Calculated properties

Crystal; Symmetry; Method; Result
VMoSSe₃; No. 156; r2SCAN+rVV10; "conventional cell volume 119.3 Å³; number of atoms in the cell 6"
ZnPbSeTe; No. 156; MACE-MPA-0 (machine-learned potential); "conventional cell volume 135.9 Å³; number of formula units Z 1"
AgPb₃BiTe₅; No. 8; r2SCAN+rVV10; "conventional cell volume 643.2 Å³; number of atoms in the cell 20; volume per atom 32.16 Å³"
Rh₂AgZn₃; No. 123; r2SCAN+rVV10; conventional cell volume (6 atoms) 82.86 Å³
rock-salt GaN; -; GFN1-xTB (tight binding); "conventional cell volume 88.07 Å³; number of formula units Z 4"
TlZrN₂; No. 194; r2SCAN; conventional cell volume (8 atoms) 118.9 Å³
GeBiSbS₄; No. 119; vdW-DF-cx; "conventional cell volume (14 atoms) 336.4 Å³; volume per atom 24.03 Å³"
Fe2In3; P-3m1; MACE-MPA-0 (machine-learned potential); "conventional cell volume (Z = 1) 95.55 Å³; volume per atom 19.11 Å³"
WTi3O8; C2/m; CHGNet 0.3.0 (machine-learned potential); "conventional cell volume 266.2 Å³; number of formula units Z 2"
Ba6SrMg2Ca3; Imm2; HSE06; "conventional cell volume 1188 Å³; number of atoms in the cell 24; volume per atom 49.49 Å³"
MgGa2Te2Se2; C2; r2SCAN; "conventional cell volume 407.6 Å³; number of atoms in the cell 14"
Cd₂Ge₂SbP₃; No. 5; r2SCAN+rVV10; conventional cell volume (16 atoms) 387.0 Å³
Ni₂PdBr₆; No. 12; r2SCAN+rVV10; "conventional cell volume 432.2 Å³; number of formula units Z 2"
Zr₂FeIr; No. 123; r2SCAN; conventional cell volume (4 atoms) 68.56 Å³
ZnV₂O₆; No. 15; r2SCAN+U+rVV10; "conventional cell volume (36 atoms) 473.8 Å³; volume per atom 13.16 Å³"
WRu2Zn; P4/mmm; r2SCAN; "conventional cell volume (4 atoms) 56.48 Å³; volume per atom 14.12 Å³"